First-principles data

Formula	Space group	Theory	E above hull [meV per atom]	Energy of cohesion [eV/atom]	ρ [g cm⁻³]
SrAgBrCl2	P21/m	r2SCAN+rVV10	119	3.66	3.91